{"formula": "scandium dioxide", "sg": "C2/m", "xc": "PET-OMat-S+D3(BJ) (machine-learned potential)", "lowest optical phonon at the zone centre (negative if imaginary) [cm⁻¹]": 190.9}
{"formula": "K₂CdCl₂Br₂", "sg": "I4/mmm", "case": "same cell size and shape as Rb₂CdCl₂Br₂", "xc": "PET-OMat-S+D3(BJ) (machine-learned potential)", "lowest optical phonon at the zone centre (negative if imaginary) [cm⁻¹]": 34.58}
{"formula": "ScPdZnSn", "sg": "F-43m", "xc": "GGA-PBEsol", "lowest optical phonon at the zone centre (negative if imaginary) [cm⁻¹]": 100.4}
{"formula": "PtCoNi2Si2", "sg": "P4mm", "xc": "GGA-PBEsol", "lowest optical phonon at the zone centre (negative if imaginary) [cm⁻¹]": 107.0}
{"formula": "In₂ScAl₂N₅", "sg": "R3m", "xc": "GGA-PBEsol", "lowest optical phonon at the zone centre (negative if imaginary) [cm⁻¹]": 55.96}
{"formula": "CoNi₂Cu₂Al₅", "sg": "P4mm", "xc": "GGA-PBEsol", "lowest optical phonon at the zone centre (negative if imaginary) [cm⁻¹]": 92.92}
{"formula": "Sb2Se2Te", "sg": "R3m", "case": "+1.2% uniaxial strain along [1-100]", "xc": "r2SCAN+D3(BJ)", "lowest optical phonon at the zone centre (negative if imaginary) [cm⁻¹]": 44.00}
{"formula": "sulphuryl chloride", "sg": "Fdd2", "case": "external pressure of 4 GPa", "xc": "HSE06+D3", "remark": "doubtful: it relaxed to a cell whose proportions differ from the given one's by over 8%", "lowest optical phonon at the zone centre (negative if imaginary) [cm⁻¹]": -52.99}